Calculations on polonium dissolved at low concentration in Pd11Ag24Po in Cm with DFT (r2SCAN) (remark: with the Po on Ag) yield an impurity solution enthalpy of 0.39 eV, a dopant solution energy at the solubility limit of 0.87 eV, an impurity relaxation volume Ω_rel of 12.0 Å^3 and an E_b (solute–vacancy) of 0.35 eV.